DFT results

At the r2SCAN+rVV10 level, Fe₃Co₄Ni₂Si₃ (space group P3̄m1, No. 164) (remark: another spin order may be lower) shows a magnetic moment of 15.35 μB/formula unit.
At the r2SCAN+U+rVV10 level, BiNi₃O₆ (space group Pc, No. 7) (remark: the magnetic order is undecided) shows a total magnetic moment of 0.00 μB per formula unit.
At the DFT-r2SCAN level, Fe₃Sn₄ (space group C2/m, No. 12) shows a total magnetic moment of 0.00 μB/formula unit.
According to r2SCAN+rVV10, K₃Ti₃Bi₅Te (space group P6̄m2, No. 187) (remark: the magnetic order is undecided) has a total spin moment of 0.41 μB/formula unit.
At the DFT-r2SCAN level, Ba3LaRu2O9 (space group P63/mmc) shows a magnetic moment of 0.00 μB per formula unit.
At the r2SCAN+rVV10 level, Sr₄Bi₂O (space group I4mm, No. 107) shows a magnetic moment per formula unit of 0.00 μB.
At the DFT-PBEsol level, Ta₃Mn₃Sn₂ (space group P6̄m2, No. 187) (remark: another spin order may be lower) shows a magnetic moment per formula unit of 4.95 μB.
According to DFT-r2SCAN, Ti3SiC2 (space group P63/mmc) has a magnetic moment of 0.00 μB per formula unit.
At the DFT-PBEsol level, La2Mn3ZnGe4 (space group P-4m2) (remark: other calculations of this phase find no net moment) shows a magnetic moment of 7.27 μB/formula unit.
At the DFT-r2SCAN level, HfCoSn (space group F4̄3m, No. 216) shows a magnetic moment per formula unit of 0.00 μB.
According to r2SCAN+rVV10, Mo6O17 (space group P-3m1) has a magnetic moment of 0.00 μB per formula unit.
At the DFT-r2SCAN level, LiCuNbO₄ (space group C2/c, No. 15) shows a total spin moment of 0.00 μB per formula unit.
At the DFT-r2SCAN level, YCu3Sc2S6 (space group P31m) shows a magnetic moment of 0.00 μB/formula unit.
According to HSEsol, CdAlGeN₃ (space group Cc, No. 9) has a net moment per formula unit of 0.00 μB.
According to DFT-r2SCAN, SrPu₂H₈ (space group C2/m, No. 12) has a net moment per formula unit of 0.00 μB.
According to SCAN, lacunar spinel V4GaSe8 (space group F-43m) has a total magnetic moment per formula unit of 5.03 μB.
According to DFT-r2SCAN, YCr3Fe4O12 (space group C2/m) (remark: another spin order may be lower) has a magnetic moment per formula unit of 2.98 μB.
According to DFT-r2SCAN, Hf₅CuGe₃ (space group P6₃/mcm, No. 193) has a net moment of 0.00 μB/formula unit.
According to rMS-RPBEl, TlCdCrBr6 (space group P312) (remark: another spin order may be lower) has a magnetic moment per formula unit of 3.00 μB.
At the DFT-r2SCAN level, LaMgSi (space group P6₃/mmc, No. 194) shows a total magnetic moment of 0.65 μB per formula unit.
At the DFT-r2SCAN level, LiGaGeSe4 (space group I-4) shows a total magnetic moment per formula unit of 0.00 μB.
At the DFT-r2SCAN level, Cu2MgGeSeS3 (space group Cm) shows a total spin moment of 0.00 μB/formula unit.
According to DFT-r2SCAN, Ti₆AlSnO (space group Pmn2₁, No. 31) has a magnetic moment of 0.01 μB/formula unit.
According to DFT-PBEsol, Hf₂CrMn₃ (space group R3̄m, No. 166) has a total spin moment of 1.87 μB/formula unit.
At the DFT-r2SCAN level, LiCuAl (space group Imma) shows a magnetic moment of 0.00 μB per formula unit.
At the DFT-PBEsol level, Li₂FeP₂S₆ (space group P312, No. 149) (remark: another spin order may be lower) shows a magnetic moment of 4.00 μB per formula unit.
At the DFT-PBEsol level, NaScZr₂N₄ (space group R3̄m, No. 166) shows a magnetic moment of 0.00 μB per formula unit.
At the r2SCAN+rVV10 level, BaSiO2Cl2 (space group P63/mmc) shows a magnetic moment of 0.00 μB/formula unit.
According to DFT-PBEsol, Ir₁₂Co₂Ni (space group I4/m, No. 87) (remark: another spin order may be lower) has a net moment of 3.33 μB/formula unit.
According to r2SCAN+rVV10, gold(III) selenide (space group Fdd2, No. 43) has a net magnetic moment of 0.00 μB/formula unit.
According to r2SCAN+U, TiV₂O₄ (space group Pnma, No. 62) has a total spin moment of 0.00 μB/formula unit.
According to DFT-PBE, Gd2NCl3 (space group Ibam) has a total magnetic moment of 0.00 μB per formula unit.